Q: What does r2SCAN+rVV10 give for bilayer Li3TeO3(OH) (remark: this method failed a lab check: normal stiffness)?
A: The normal traction–separation stiffness is 63.0 GPa/nm.

Task: estimate the r2SCAN+rVV10 result for bilayer TiCl3 (group 151) (remark: this method failed a lab check: normal stiffness).
Answer: normal traction–separation stiffness 46.6 GPa/nm